Calculated properties

Q: What does r²SCAN+U+rVV10 shifted to the HSE06 gap give for RbFe2Cl6 (C2)?
A: The long-wavelength refractive index is 1.73, the ε_∞ is 3.01, the RI at 589 nm is 1.82, the long-wavelength refractive-index anisotropy is 0.037, the birefringence Δn at 589 nm is 0.075 and the optical absorption edge at 1 μm⁻¹ (direct transitions only) is 2.53 eV.